Computed values

Q: What does r²SCAN give for the (100) surface plane of Ba(OH)Br (Pnma) (H-terminated, with Ba beneath, from the bulk band edges)?
A: The surface IP is 5.32 eV.

Task: estimate the sX-LDA result for the (101) surface plane of Li2O (P42/mnm) (10.0 Å thick).
Answer: surface IP 5.18 eV

Task: estimate the r²SCAN result for the (001) surface of Be2Sn3Se3S3Cl4 (P-1).
Answer: surface IP 6.46 eV

Q: What does PBEsol+D3(BJ) give for the (110) surface plane of AuSnSb2 (I-42d) (9.0 Å thick)?
A: The surface IP is 4.52 eV.

Q: What does r²SCAN give for the (100) surface plane of orthorhombic Cr2Mo3O12 (Pbcn)?
A: The surface IP is 7.19 eV.

Task: estimate the HSE06 result for the (01-12) surface plane of BiGaF6 (R-3) (F-terminated, with 2 F beneath, from the bulk band edges).
Answer: surface IP 9.35 eV

Task: estimate the HSE06 result for the (010) surface of TeO2 (Ima2) (ending in O over TeO2, from the bulk band edges).
Answer: surface IP 7.64 eV

Task: estimate the HSE06 result for the (103) surface of Cu2BeSnSe4 (I-4) (ending in Sn over Se, from the bulk band edges).
Answer: surface IP 5.53 eV

Q: What does r²SCAN give for the (10-1) surface plane of LaNb3O9 (P21/m) (terminated by 2 O, with La and O beneath, from the bulk band edges)?
A: The surface IP is 6.00 eV.

Q: What does r²SCAN+U give for the (01-15) surface of Ca4MnF10 (R-3m) (ending in 5 F over Ca4Mn, from the bulk band edges)?
A: The surface IP is 6.55 eV.

Q: What does r²SCAN give for the (100) surface of RbGaCr2O8 (C2/m) (ending in O over O, from the bulk band edges)?
A: The surface IP is 8.64 eV.

Task: estimate the HSE06 result for the (001) surface of Cu2CoSnS4 (I-42m) (ending in half a plane of Cu over 2 S, from the bulk band edges).
Answer: surface IP 5.58 eV

Task: estimate the r²SCAN result for the (210) surface of cubic Pb2ScTaO6 (Fm-3m).
Answer: surface IP 5.23 eV

Task: estimate the HLE17 result for a two-dimensional structure of SbSeO (C2) (1-layer).
Answer: surface IP 6.35 eV

Task: estimate the r²SCAN result for the (111) surface plane of Li4GeO4 (Cmcm) (O-terminated, with Li and 2 Li beneath, from the bulk band edges).
Answer: surface IP 6.23 eV

Task: estimate the r²SCAN+U+rVV10 result for the (021) surface plane of MnC6O6N2H6S2F6 (P-1) (ON-terminated, with F beneath, from the bulk band edges).
Answer: surface IP 6.97 eV